First-principles data

At the SCAN level, cubic RhAgK₂Cl₆ [Fm3̄m, #225] shows a hole eff. mass (directional harmonic avg.) of 2.572 m₀.
According to TASK, trigonal Zn₄CdMgO₆ [P3m1, #156] has a hole eff. mass (directional harmonic avg.) of 1.092 m₀.
According to r²SCAN+rVV10, rhombohedral Ca₂TeI₂ [R3̄m, #166] has a hole eff. mass (directional harmonic avg.) of 0.582 m₀.
At the LDA level, orthorhombic Be₂SeS [Cmmm, #65] shows a hole eff. mass (directional harmonic avg.) of 0.568 m₀.
At the PBEsol level, rhombohedral Ba₃SrS₄ [R3̄m, #166] shows a hole eff. mass (directional harmonic avg.) of 0.546 m₀, a VRH shear modulus G of 27.49 GPa, a Young's modulus (Voigt–Reuss–Hill average) of 69.22 GPa, an elastic stiffness constant C11 of 81.60 GPa and an elastic stiffness constant C12 of 26.46 GPa.
At the LDA level, orthorhombic C₃H₇NO₂Te [P2₁2₁2₁, #19] (remark: doubtful) shows a hole eff. mass (directional harmonic avg.) of 6.224 m₀.
At the TM level, triclinic SrAs₂Se₃S [P1, #1] (remark: doubtful) shows a hole eff. mass (directional harmonic avg.) of 1.282 m₀.
According to PBEsol, rhombohedral LuAlO₃ [R3̄c, #167] has a hole eff. mass (directional harmonic avg.) of 0.950 m₀.